Simulation summary

In the lab, BaSe (Fm-3m) shows a formation enthalpy of -89 kcal/mol, or -1.93 eV/atom (298.15 K). optB88-vdW predicts that NaCl-type barium selenide has an enthalpy of formation of -2.20 eV/atom.
r²SCAN+rVV10 predicts that 2L-AlO(OH) (remark: this method failed a lab check: normal stiffness) has a k_n of 243.3 GPa/nm.
r²SCAN gives Be₂TiO₄ (beryllium titanium oxide) (Cmmm, #65) a bulk modulus of 231 GPa.
HSE06 predicts that YNb₂O₅N (P1, #1) has a theoretical smallest valence-to-conduction band separation at the same k-point of 3.92 eV and a theoretical E_g^SOC of 3.91 eV.
r²SCAN+rVV10 with HSE06 band edges predicts that the I vacancy in Rb₂SeI₂Cl₄ (I4/m, #87) (μ_i fixed by the host's decomposition phases) has an E_f(q = +1, E_F = E_VBM) of -0.11 eV, an E_f(q = 0, E_F = E_VBM) of 0.70 eV and an E_f(q = -1, E_F = E_VBM) of 2.23 eV.
r²SCAN gives Ni₂AlP (nickel aluminum phosphide) (P2₁/c, #14) an enthalpy of formation of -0.56 eV/atom.
r²SCAN gives glassy Fe₆₈Ni₁₄Si₂B₁₆ (at.%) (remark: a learned potential made the glass; this method failed its lab check) a κ_lat at T = 300 K of 0.97 W/m·K.
PBEsol gives Ta2NbCN2 (Imm2) a bulk modulus of 304 GPa.
Experiment gives CaTiO3 (perovskite, Pnma) a size of the birefringence of 0.017 (at 589 nm) and a refractive index of 2.34 (mean index). r²SCAN, of the electrons alone, at long wavelengths gives CaTiO3 (Pbcm) a refractive index anisotropy (Δn) of 0.052 and an optical index n of 2.315.
r²SCAN predicts that a self-trapped hole in Zn₃Se₂S (Cc, #9) (remark: no self-trapped carrier was found) has a polaron self-trapping energy of 0.00 eV.
r²SCAN gives Ag2HgGeF8 (P2/m) a 4p-projected electron count per Ge site in the occupied bands of 0.7, a centroid of the occupied Ge 4p PDOS (E_VBM = 0) of -6.31 eV, a 2p-projected electron count per F site in the occupied bands of 5.6 and a centroid of the occupied F 2p PDOS (E_VBM = 0) of -4.26 eV.
r²SCAN predicts that BaNd₂FeS₅ (barium neodymium iron sulfide) (I4/mcm, #140) has a modulus of elasticity in shear of 37.9 GPa, a tensile modulus of 95.7 GPa, a lateral contraction ratio ν of 0.26, a density ρ of 5.07 g/cc, a K of 66.7 GPa and a universal anisotropy index A^U of 0.05.
PBEsol predicts that SnGeSi₂O₈ (Cmm2, #35) has a reciprocal of the direction-averaged inverse hole effective mass of 1.371 m0, an isotropic shear modulus μ (Hill approximation) of 144.6 GPa, a polycrystalline Young's modulus (Hill) of 362.2 GPa, a Poisson's ratio ν_H in the Hill approximation of 0.252 and a longitudinal sound velocity v_l (polycrystalline) of 8.818 km/s.
r²SCAN predicts that intermetallic ZrTi₄In₃ (P4/mmm, #123) has a modulus of elasticity in shear of 44.7 GPa, a tensile modulus of 116 GPa, a lateral contraction ratio ν of 0.30, a density ρ of 6.63 g/cc, a K of 96.6 GPa and a universal anisotropy index A^U of 3.0.
r²SCAN predicts that copper(II) molybdate-III (calculated at 300 K) has a median MFP of heat-carrying phonons of 28 nm, a median group velocity of heat-carrying phonons of 3.1 km/s and a τ_median of heat-conducting phonons of 8.6 ps.
HSE06 gives Sb substituting for Ga in hexagonal YGaO3 (P63cm) (1 in 6) a theoretical maximum bandgap in the neighbourhood of the Fermi energy of 3.167 eV and a theoretical energy gap between occupied and unoccupied states of 3.167 eV.
r²SCAN gives intermetallic VFe₃ (I4/mmm, #139) (remark: doubtful) a cell volume per atom of 12.2 Å³ per atom.
r²SCAN gives intermetallic Ti₈NiAu₃ (P4/mmm, #123) a magnitude of the spin contribution to the nickel magnetic moment in the presence of SOC of 0.30 μ_B.
r²SCAN+rVV10 predicts that intermetallic Ba₂PdZn (R3m, #160) has a Ba 5d partial density of states at the Fermi level per eV per Ba atom of 0.72, a Pd 4d partial density of states at the Fermi level per eV per Pd atom of 0.12 and a Zn 3d partial density of states at the Fermi level per eV per Zn atom of 0.005.
In experiments on unstrained SiC (phase not stated), the electron mass is 0.6 m_e. WC predicts that 8H-silicon carbide (P6₃mc, #186) (-0.8% (112̄0) biaxial strain) has an average electron effective mass of 0.37 m0.
SCC-DFTB+LJ (tight binding) predicts that C4H10 (P21/c) (at 2 GPa) (remark: doubtful) has a reciprocal of the direction-averaged inverse hole effective mass of 4.574 m0.
r²SCAN+rVV10 predicts that GeAsP (P21) has an energy above the ground-state hull of 23 meV/atom, a cohesive energy of 3.57 eV/atom and a density ρ of 4.40 g/cc.
Measurements on SnTe (Fm-3m) find a band gap of 0.3 eV (0 K). G0W0@HSE06 predicts that rocksalt tin monotelluride (start: HSE06) has a minimum direct G0W0 band gap (HSE06 starting point) of 0.22 eV and a smallest vertical gap relative to the band gap E_g, both from HSE06-based G₀W₀ of 0.00 eV.
Boltzmann equation in r²SCAN predicts that ZnBeSe₂ (zinc beryllium selenide) (I4̄2d, #122) has an off-diagonal fraction κ_OD/κ_L at 300 K (BTE, r2SCAN) of 0.98 %, a κ_L,max/κ_L,min at 300 K (r2SCAN, BTE) of 1.02, a lowest principal lattice thermal conductivity at 300 K from the phonon Boltzmann equation with r2SCAN force constants of 17.76 W/m·K, a mean relative phonon linewidth at 300 K (BTE, r2SCAN) of 0.55 %, a r2SCAN BTE lattice thermal conductivity at 300 K, averaged over x, y and z of 17.89 W/m·K and a r²SCAN κ_l,avg at T = 300 K and grain size d = 20 nm of 3.52 W/m·K.